Compound  Symmetry  System  experimental value  Method  Remark  Magnetic moment [μB/atom]
Ti2KF7  P2/m  -  -  r2SCAN+U  -  0.0
GaMgAgTe3  P-4  -  -  HSEsol  -  0.0
VHfTaO6  P42nm  -  -  LAK  -  0.2
FePt8  I4/mmm  -  -  r2SCAN meta-GGA  -  0.7
In9Co4La11  P2/m  -  -  r2SCAN meta-GGA  -  0.1
Ni4PtCo2 (100) surface  Imm2  3.8 Å film  -  r2SCAN meta-GGA  -  1.2
ordered ZnSnSb0.5As1.5  C2  -  -  r2SCANh  -  0.0
C54 TiGe2  Fddd  -  -  r2SCAN meta-GGA  -  0.0
Al2Sr4Sb2Se3  R-3m  -  -  r2SCAN meta-GGA  -  0.0
NpTe  Fm-3m  -  -  DFT-LDA  -  2.2
Ti2Ta5Nb  I4/mmm  -  -  r2SCAN meta-GGA  -  0.0
Np3CdTl2O12  C2/m  -  -  r2SCAN meta-GGA  -  0.0
NbSrSe3  Pnma  -  -  r2SCAN+rVV10  -  0.0
Zn4SiN4  I-4  -  -  r2SCAN meta-GGA  -  0.0
MnS  P63mc  on the lattice of MgS  -  HSE06 hybrid DFT  -  2.5
Ga2Ca2Se2S3  P-3m1  -  -  r2SCAN meta-GGA  -  0.0
AlMoOCl4  C2/m  -  -  HSE06 hybrid DFT  doubtful  0.1
Bi3Y10Sb3  P-62m  -  -  r2SCAN+rVV10  -  0.2
NiMnF6  R-3  -  saturation moment per atom = 0.569 μB (LiSbF6 type, 4.2 K, magnetization vs 1/H)  PBEsol+SOC  -  0.6
GaNaTe2  I4/mcm  -  -  r2SCAN+rVV10  -  0.0
W2TaCuTe6  Cmc21  -  -  r2SCAN meta-GGA  -  0.0
Pu3FeRb2O12  C2/m  -  -  r2SCAN+U  -  0.6
Ni5Fe  P4/mmm  -  -  r2SCAN meta-GGA  -  1.1
SrMn2P4  I4/mmm  -  -  r2SCAN meta-GGA  -  0.0
A15 PbNb3  Pm-3n  -  -  rVV10  -  0.0
ReOsO6  -  two-dimensional crystal  -  r2SCAN meta-GGA  -  0.2
TcMgEu2O6  C2/m  -  -  r2SCAN meta-GGA  -  1.5
InAgF6  R-3  -  -  r2SCAN meta-GGA  -  0.0
Sc2Ru3Al  P63/mmc  -  -  r2SCAN meta-GGA  -  0.3
Sc2CO  Fd-3m  -  -  r2SCAN meta-GGA  -  0.0
MnNbSi  F-43m  -  -  r2SCAN meta-GGA  -  0.7
RuCa3O  Pm-3m  -  -  r2SCAN meta-GGA  -  0.1